Simulation summary

ZrNiRhPt in Pmmm was studied in r²SCAN + spin-orbit coupling, where its zirconium orbital moment m_orb for S ∥ c equals -0.002 μB, its platinum orbital moment m_orb for S ∥ c equals 0.032 μB, its Zr orbital magnetic moment (spin quantization axis along a) equals -0.002 μB and its Ni orbital magnetic moment (spin quantization axis along a) equals 0.026 μB.

Within r²SCAN + spin-orbit coupling, Co2VSe4 in C2/m is found to have a Co orbital magnetic moment (spin quantization axis along b) of 0.027 μB and a V orbital magnetic moment (spin quantization axis along b) of -0.019 μB.

Au₄Mn in I4/m, no. 87 was studied in r²SCAN + spin-orbit coupling, where its gold orbital moment m_orb for S ∥ c equals 0.011 μB and its Au orbital magnetic moment (spin quantization axis along a) equals 0.011 μB.

Within r²SCAN + spin-orbit coupling, Cu₃Fe₄LaO₁₂ in Im3̄, no. 204 is found to have a Fe orbital magnetic moment (spin quantization axis along a) of 0.015 μB.

CrSi in P213 was studied in r²SCAN + spin-orbit coupling, where its μ_orb of Cr (spins ∥ [1 1̄ 1]) equals -0.005 μB and its μ_orb of Cr (spins ∥ [2 1 1̄]) equals -0.002 μB.

Mg2MnTaO6 in P1 was studied in r²SCAN + spin-orbit coupling, where its orbital magnetic moment of manganese with spins along [−0.70 1 −0.50] equals -0.029 μB and its orbital magnetic moment of tantalum with spins along [−0.70 1 −0.50] equals -0.006 μB.

RhPd8Au2 in C2/m was studied in r²SCAN + spin-orbit coupling, where its Au orbital magnetic moment (spin quantization axis along b) equals 0.041 μB.

Within r²SCAN + spin-orbit coupling, CrGaRh₂ in Fm3̄m, no. 225 is found to have a μ_orb of Rh (spins ∥ [1 1 1̄]) of -0.015 μB and a μ_orb of Rh (spins ∥ [1 1̄ 0]) of -0.004 μB.

Co₃FeZr₄ in I4/mmm, no. 139 was studied in r²SCAN + spin-orbit coupling, where its iron orbital moment m_orb for S ∥ c equals 0.022 μB.

AlIrO₆Sn in P3̄1c, no. 163 was studied in r²SCAN + spin-orbit coupling, where its iridium orbital moment m_orb for S ∥ c equals 0.151 μB and its μ_orb of Ir (spins ∥ [1 1̄ 0]) equals 0.212 μB.

Ni₄RhZr in F4̄3m, no. 216 was studied in r²SCAN + spin-orbit coupling, where its Zr orbital magnetic moment (spin quantization axis along a) equals -0.004 μB, its Ni orbital magnetic moment (spin quantization axis along a) equals 0.026 μB and its Rh orbital magnetic moment (spin quantization axis along a) equals 0.047 μB.

Within r²SCAN + spin-orbit coupling, Co₃Ti₂Zr₃ in Cmcm, no. 63 is found to have a Ti orbital magnetic moment (spin quantization axis along a) of 0.002 μB.

ZrCoRhGa in F-43m was studied in r²SCAN + spin-orbit coupling, where its cobalt orbital moment m_orb for S ∥ c equals 0.045 μB, its Co orbital magnetic moment (spin quantization axis along a) equals 0.045 μB and its Rh orbital magnetic moment (spin quantization axis along a) equals 0.005 μB.

MnPdTe2 in R3m was studied in r²SCAN + spin-orbit coupling, where its palladium orbital moment m_orb for S ∥ c equals 0.008 μB.

HfSe₆V₂ in C2/m, no. 12 was studied in r²SCAN + spin-orbit coupling, where its orbital magnetic moment of hafnium with spins along [0.41 0 1] equals -0.006 μB, its orbital magnetic moment of vanadium with spins along [0.41 0 1] equals -0.022 μB, its Hf orbital magnetic moment (spin quantization axis along b) equals -0.001 μB and its V orbital magnetic moment (spin quantization axis along b) equals -0.016 μB.

Co2Zn in I4/mmm was studied in r²SCAN + spin-orbit coupling, where its Co orbital magnetic moment (spin quantization axis along a) equals 0.070 μB.

Co₂MgZr₃ in P4/mmm, no. 123 was studied in r²SCAN + spin-orbit coupling, where its cobalt orbital moment m_orb for S ∥ c equals 0.051 μB and its Co orbital magnetic moment (spin quantization axis along a) equals 0.052 μB.

La2CoRu2 in Immm was studied in r²SCAN + spin-orbit coupling, where its cobalt orbital moment m_orb for S ∥ c equals 0.082 μB and its Co orbital magnetic moment (spin quantization axis along a) equals 0.084 μB.

Ga₂MnPt₂Ti in P3̄m1, no. 164 was studied in r²SCAN + spin-orbit coupling, where its Ti orbital magnetic moment (spin quantization axis along a) equals -0.006 μB.

Within r²SCAN + spin-orbit coupling, Al₅MnY in P4/mmm, no. 123 is found to have an yttrium orbital moment m_orb for S ∥ c of -0.003 μB and an Y orbital magnetic moment (spin quantization axis along a) of -0.001 μB.

Within r²SCAN + spin-orbit coupling, Co₂MgZr₂ in Immm, no. 71 is found to have a Zr orbital magnetic moment (spin quantization axis along b) of -0.003 μB and a Co orbital magnetic moment (spin quantization axis along b) of 0.044 μB.

Within r²SCAN + spin-orbit coupling, Rh₂SnV in I4/mmm, no. 139 is found to have a vanadium orbital moment m_orb for S ∥ c of -0.018 μB and a V orbital magnetic moment (spin quantization axis along a) of -0.003 μB.

HfNb₂Ti in F4̄3m, no. 216 was studied in r²SCAN + spin-orbit coupling, where its Hf orbital magnetic moment (spin quantization axis along a) equals -0.013 μB and its Ti orbital magnetic moment (spin quantization axis along a) equals -0.040 μB.

Within r²SCAN + spin-orbit coupling, FeGe₂IrY in I4̄m2, no. 119 is found to have a Fe orbital magnetic moment (spin quantization axis along b) of 0.100 μB.